Y3Au4Al7 (C2/m) by DFT-r2SCAN → V/N 19.0 Å^3/atom
K2CaZrSe4 (P2/m) by DFT-r2SCAN → V/N 28.1 Å^3/atom
AgGa5Se8 (P-42m) by r2SCAN+rVV10 → V/N 24.5 Å^3/atom
Sc2BN3 (C2/m) by DFT-HSE06 → V/N 10.7 Å^3/atom
Ni6B5 (Pnma) by DFT-r2SCAN → V/N 8.1 Å^3/atom
NaTl2YCl6 (R-3) by r2SCAN+rVV10 → V/N 28.1 Å^3/atom
Ba6Bi2PSe (P21/c) by r2SCAN+rVV10 → V/N 43.1 Å^3/atom
AlB5N6 (P3m1) by TPSS → V/N 6.7 Å^3/atom